Computed values

We ran DD-RSH-CAM on aluminum fluoride (AlF3) in Cmcm, no. 63 and found that its computed excess of the least direct gap over the band gap by DD-RSH-CAM is 0.00 eV.